DFT results

[r2SCAN+rVV10] F8Sb2Sn [C2/m, monoclinic], 119Sn Mössbauer spectrum: δ(Sn) relative to CaSnO3 or SnO2 = 4.56 mm/s, nuclear quadrupole splitting of Sn = 1.13 mm/s, zz component of the Sn electric-field-gradient tensor in its principal axis system = -12.5 ×10²¹ V/m², ηQ(Sn) = 0.77
[r2SCAN+SOC] AlGa3Hf4 [Pmm2, orthorhombic]: electronic density of states near the Fermi level (within about 0.2 eV) = 0.503 states/eV per atom
[r2SCAN + SOC] Li7NbO6 [R3, rhombohedral], holes: thermoelectric power at 300 K and a carrier density of 1e+18 cm⁻³ = 618 μV K⁻¹, thermoelectric power at 300 K and a carrier density of 1e+19 cm⁻³ = 420 μV K⁻¹, thermoelectric power at 300 K and a carrier density of 1e+20 cm⁻³ = 232 μV K⁻¹, thermoelectric power at 300 K and a carrier density of 1e+21 cm⁻³ = 106 μV K⁻¹
[r2SCAN] AlLi3N2 [Ia-3, cubic]: elastic stiffness constant C11 = 291 GPa, elastic stiffness constant C12 = 22.9 GPa, elastic stiffness constant C44 = 96.2 GPa